Simulation summary

At the PBEsol level, intermetallic Co3Ni4Pd (#10) shows an average nearest-neighbor distance at the 12-coordinate Pd site of 2.531 angstrom.